Task: estimate the HSE06 result for Ga2Al3P5 (space group Cm).
Answer: calculated band gap 2.29 eV

Q: What does SevenNet-l3i5+D3(BJ) (machine-learned potential) give for CaSb2S4 (space group R-3m, #166)?
A: The volume is 23.1 Å³/atom.